Formula  Symmetry  Functional  Calculated photodiode band gap [eV]
Ba2O4Th  Pbam  HSE06, with r2SCAN's spin-orbit correction  4.32